Computed values

Ba3SrTa2O9 (P-3m1), free carriers (electrons) by HSE06 + SOC => largest ratio of power factor to scattering time at 300 K with a thermopower of at least 100 μV/K in magnitude 20 ×10¹⁰ W/(m K² s)
In2Ge2O7 (Fd-3m), holes by r2SCAN + SOC => maximum power factor per unit relaxation time (PF/τ) at 300 K 28 ×10¹⁰ W/(m K² s), maximum power factor per unit relaxation time (PF/τ) at 600 K 34 ×10¹⁰ W/(m K² s), maximum power factor per unit relaxation time (PF/τ) at 900 K 33 ×10¹⁰ W/(m K² s)
PtGeS3 (C2/m), free carriers (electrons) by r2SCAN + SOC => largest ratio of power factor to scattering time at 300 K with a thermopower of at least 100 μV/K in magnitude 2.5 ×10¹⁰ W/(m K² s), largest ratio of power factor to scattering time at 600 K with a thermopower of at least 100 μV/K in magnitude 7.7 ×10¹⁰ W/(m K² s)
stannic oxide (SnO2) (Pbcn), free carriers (electrons) by r2SCAN + SOC => maximum power factor per unit relaxation time (PF/τ) at 300 K 1.9 ×10¹⁰ W/(m K² s), maximum power factor per unit relaxation time (PF/τ) at 600 K 5.4 ×10¹⁰ W/(m K² s), maximum power factor per unit relaxation time (PF/τ) at 900 K 9.8 ×10¹⁰ W/(m K² s)
PbFCl-type NdSF, hole carriers by HSE06 => maximum power factor per unit relaxation time (PF/τ) at 300 K 18 ×10¹⁰ W/(m K² s), maximum power factor per unit relaxation time (PF/τ) at 600 K 37 ×10¹⁰ W/(m K² s), maximum power factor per unit relaxation time (PF/τ) at 900 K 62 ×10¹⁰ W/(m K² s)
potassium fluoroselenite (KSeO2F) (P2_1/m), free carriers (electrons) by HSE06 + SOC => maximum power factor per unit relaxation time (PF/τ) at 300 K 20 ×10¹⁰ W/(m K² s), maximum power factor per unit relaxation time (PF/τ) at 600 K 53 ×10¹⁰ W/(m K² s), maximum power factor per unit relaxation time (PF/τ) at 900 K 75 ×10¹⁰ W/(m K² s)
ZrV2O7 (Pa-3), electrons by r2SCAN + SOC => maximum power factor per unit relaxation time (PF/τ) at 300 K 11 ×10¹⁰ W/(m K² s), maximum power factor per unit relaxation time (PF/τ) at 600 K 28 ×10¹⁰ W/(m K² s), maximum power factor per unit relaxation time (PF/τ) at 900 K 39 ×10¹⁰ W/(m K² s)
SrYAgSe3 (Cmcm), hole carriers by r2SCAN + SOC => maximum power factor per unit relaxation time (PF/τ) at 300 K 5.4 ×10¹⁰ W/(m K² s), maximum power factor per unit relaxation time (PF/τ) at 600 K 16 ×10¹⁰ W/(m K² s), maximum power factor per unit relaxation time (PF/τ) at 900 K 27 ×10¹⁰ W/(m K² s)
GeIr2Se5 (P2/m), hole carriers by HSE06 + SOC => maximum power factor per unit relaxation time (PF/τ) at 300 K 12 ×10¹⁰ W/(m K² s), maximum power factor per unit relaxation time (PF/τ) at 600 K 19 ×10¹⁰ W/(m K² s), maximum power factor per unit relaxation time (PF/τ) at 900 K 25 ×10¹⁰ W/(m K² s)
LiGaSi2O6 (C2/c), electrons by HSE06 + SOC => maximum power factor per unit relaxation time (PF/τ) at 300 K 2.8 ×10¹⁰ W/(m K² s), maximum power factor per unit relaxation time (PF/τ) at 600 K 7.7 ×10¹⁰ W/(m K² s), maximum power factor per unit relaxation time (PF/τ) at 900 K 14 ×10¹⁰ W/(m K² s)
wurtzite CdTe (P63mc), holes by r2SCAN + SOC (remark: The undoped crystal's own electrons and holes change the coefficient by 10 μV/K or more up to 10¹⁸ per cm³ at 900 K, and the second set's often at heavier doping and lower temperature too. Those values hang on the gap, and on giving electrons and holes the same relaxation time. r2SCAN usually makes a gap too narrow. HSE06 gives these bands a gap of 1.32 eV) => maximum power factor per unit relaxation time (PF/τ) at 300 K 5.2 ×10¹⁰ W/(m K² s), maximum power factor per unit relaxation time (PF/τ) at 600 K 15 ×10¹⁰ W/(m K² s), maximum power factor per unit relaxation time (PF/τ) at 900 K 26 ×10¹⁰ W/(m K² s)
SrTi(AsO4)2 (C2/m), free carriers (electrons) by r2SCAN + SOC => maximum power factor per unit relaxation time (PF/τ) at 300 K 7.7 ×10¹⁰ W/(m K² s), maximum power factor per unit relaxation time (PF/τ) at 600 K 14 ×10¹⁰ W/(m K² s), maximum power factor per unit relaxation time (PF/τ) at 900 K 19 ×10¹⁰ W/(m K² s)
HfCuGe (I4/mmm), free carriers (electrons) by HSE06 + SOC => maximum power factor per unit relaxation time (PF/τ) at 300 K 0.14 ×10¹⁰ W/(m K² s), maximum power factor per unit relaxation time (PF/τ) at 600 K 0.36 ×10¹⁰ W/(m K² s), maximum power factor per unit relaxation time (PF/τ) at 900 K 0.34 ×10¹⁰ W/(m K² s)
BiScS3 (R3c), free carriers (electrons) by HSE06 + SOC => maximum power factor per unit relaxation time (PF/τ) at 300 K 5.3 ×10¹⁰ W/(m K² s), maximum power factor per unit relaxation time (PF/τ) at 600 K 13 ×10¹⁰ W/(m K² s), maximum power factor per unit relaxation time (PF/τ) at 900 K 19 ×10¹⁰ W/(m K² s)
Sn2OF5 (C2/m), free carriers (electrons) by HSE06 + SOC => maximum power factor per unit relaxation time (PF/τ) at 300 K 2.9 ×10¹⁰ W/(m K² s), maximum power factor per unit relaxation time (PF/τ) at 600 K 7.9 ×10¹⁰ W/(m K² s), maximum power factor per unit relaxation time (PF/τ) at 900 K 14 ×10¹⁰ W/(m K² s)
AgZrF5 (Immm), hole carriers by r2SCAN + SOC => maximum power factor per unit relaxation time (PF/τ) at 300 K 23 ×10¹⁰ W/(m K² s), maximum power factor per unit relaxation time (PF/τ) at 600 K 26 ×10¹⁰ W/(m K² s), maximum power factor per unit relaxation time (PF/τ) at 900 K 22 ×10¹⁰ W/(m K² s)
high-temperature monoclinic bismuth(III) phosphate, free carriers (electrons) by r2SCAN + SOC => maximum power factor per unit relaxation time (PF/τ) at 300 K 25 ×10¹⁰ W/(m K² s), maximum power factor per unit relaxation time (PF/τ) at 600 K 42 ×10¹⁰ W/(m K² s), maximum power factor per unit relaxation time (PF/τ) at 900 K 50 ×10¹⁰ W/(m K² s)
CaSi2B2O8 (P-1), electrons by HSE06 + SOC => largest ratio of power factor to scattering time at 300 K with a thermopower of at least 100 μV/K in magnitude 4.7 ×10¹⁰ W/(m K² s)
PtGeSe (Pca21), holes by HSE06 + SOC => maximum power factor per unit relaxation time (PF/τ) at 300 K 26 ×10¹⁰ W/(m K² s), maximum power factor per unit relaxation time (PF/τ) at 600 K 65 ×10¹⁰ W/(m K² s), maximum power factor per unit relaxation time (PF/τ) at 900 K 93 ×10¹⁰ W/(m K² s)
Ag6Mo2O7ClF3 (P3m1), electrons by HSE06 + SOC => maximum power factor per unit relaxation time (PF/τ) at 300 K 4.0 ×10¹⁰ W/(m K² s), maximum power factor per unit relaxation time (PF/τ) at 600 K 8.8 ×10¹⁰ W/(m K² s), maximum power factor per unit relaxation time (PF/τ) at 900 K 12 ×10¹⁰ W/(m K² s)
Ba6Te2Se3S (C2/m), free carriers (electrons) by HSE06 + SOC => maximum power factor per unit relaxation time (PF/τ) at 600 K 28 ×10¹⁰ W/(m K² s), maximum power factor per unit relaxation time (PF/τ) at 900 K 48 ×10¹⁰ W/(m K² s)
calcium magnesium oxide (CaMgO2) (Pnma), free carriers (electrons) by HSE06 + SOC => maximum power factor per unit relaxation time (PF/τ) at 300 K 2.7 ×10¹⁰ W/(m K² s), maximum power factor per unit relaxation time (PF/τ) at 900 K 15 ×10¹⁰ W/(m K² s)
La2Te2S (Cmc2_1), free carriers (electrons) by HSE06 + SOC => maximum power factor per unit relaxation time (PF/τ) at 300 K 3.2 ×10¹⁰ W/(m K² s), maximum power factor per unit relaxation time (PF/τ) at 600 K 8.8 ×10¹⁰ W/(m K² s), maximum power factor per unit relaxation time (PF/τ) at 900 K 14 ×10¹⁰ W/(m K² s)
AgAlGeTe4 (I-4), electrons by r2SCAN + SOC (remark: The undoped crystal's own electrons and holes change the coefficient by 10 μV/K or more up to 10¹⁸ per cm³ at 600 K and up to 10¹⁹ at 900 K, and the second set's often at heavier doping and lower temperature too. Those values hang on the gap, and on giving electrons and holes the same relaxation time. r2SCAN usually makes a gap too narrow. HSE06 gives these bands a gap of 0.88 eV) => maximum power factor per unit relaxation time (PF/τ) at 300 K 3.2 ×10¹⁰ W/(m K² s), maximum power factor per unit relaxation time (PF/τ) at 600 K 9.5 ×10¹⁰ W/(m K² s), maximum power factor per unit relaxation time (PF/τ) at 900 K 15 ×10¹⁰ W/(m K² s)
ZrOSe (P213), electrons by r2SCAN + SOC => maximum power factor per unit relaxation time (PF/τ) at 300 K 19 ×10¹⁰ W/(m K² s), maximum power factor per unit relaxation time (PF/τ) at 600 K 40 ×10¹⁰ W/(m K² s), maximum power factor per unit relaxation time (PF/τ) at 900 K 50 ×10¹⁰ W/(m K² s)
MgBeTe2 (Pmn2_1), free carriers (electrons) by r2SCAN + SOC => largest ratio of power factor to scattering time at 300 K with a thermopower of at least 100 μV/K in magnitude 3.8 ×10¹⁰ W/(m K² s), largest ratio of power factor to scattering time at 600 K with a thermopower of at least 100 μV/K in magnitude 20 ×10¹⁰ W/(m K² s)
Cs3ZnCl5 (I4/mcm), hole carriers by r2SCAN + SOC (remark: The holes are so heavy that they may hop rather than move in bands, which the calculation assumes) => maximum power factor per unit relaxation time (PF/τ) at 300 K 14 ×10¹⁰ W/(m K² s), maximum power factor per unit relaxation time (PF/τ) at 600 K 15 ×10¹⁰ W/(m K² s), maximum power factor per unit relaxation time (PF/τ) at 900 K 13 ×10¹⁰ W/(m K² s)
cobalt diphosphide (CoP2) (P2_1/c), hole carriers by r2SCAN + SOC (remark: The undoped crystal's own electrons and holes change the coefficient by 10 μV/K or more up to 10¹⁹ per cm³ at 600 K and up to 10²⁰ at 900 K, and the second set's often at heavier doping and lower temperature too. Those values hang on the gap, and on giving electrons and holes the same relaxation time. r2SCAN usually makes a gap too narrow. HSE06 gives these bands a gap of 0.77 eV) => largest ratio of power factor to scattering time at 300 K with a thermopower of at least 100 μV/K in magnitude 14 ×10¹⁰ W/(m K² s)
Ba2SrS3 (Immm), free carriers (electrons) by r2SCAN + SOC => maximum power factor per unit relaxation time (PF/τ) at 300 K 10 ×10¹⁰ W/(m K² s), maximum power factor per unit relaxation time (PF/τ) at 600 K 28 ×10¹⁰ W/(m K² s), maximum power factor per unit relaxation time (PF/τ) at 900 K 49 ×10¹⁰ W/(m K² s)
BaCaMgBi2 (Cmc21), holes by HSE06 + SOC => maximum power factor per unit relaxation time (PF/τ) at 300 K 1.8 ×10¹⁰ W/(m K² s), maximum power factor per unit relaxation time (PF/τ) at 600 K 6.7 ×10¹⁰ W/(m K² s), maximum power factor per unit relaxation time (PF/τ) at 900 K 13 ×10¹⁰ W/(m K² s)
wurtzite-stannite copper zinc tin sulfide, free carriers (electrons) by r2SCAN + SOC (remark: The undoped crystal's own electrons and holes change the coefficient by 10 μV/K or more up to 10¹⁸ per cm³ at 600 K and up to 10¹⁹ at 900 K, and the second set's often at heavier doping and lower temperature too. Those values hang on the gap, and on giving electrons and holes the same relaxation time. r2SCAN usually makes a gap too narrow. HSE06 gives these bands a gap of 1.22 eV) => largest ratio of power factor to scattering time at 600 K with a thermopower of at least 100 μV/K in magnitude 3.7 ×10¹⁰ W/(m K² s), largest ratio of power factor to scattering time at 900 K with a thermopower of at least 100 μV/K in magnitude 15 ×10¹⁰ W/(m K² s)
BaYF5 (C2/c), hole carriers by HSE06 + SOC (remark: The holes are so heavy that they may hop rather than move in bands, which the calculation assumes) => maximum power factor per unit relaxation time (PF/τ) at 300 K 6.8 ×10¹⁰ W/(m K² s), maximum power factor per unit relaxation time (PF/τ) at 600 K 9.9 ×10¹⁰ W/(m K² s), maximum power factor per unit relaxation time (PF/τ) at 900 K 10 ×10¹⁰ W/(m K² s)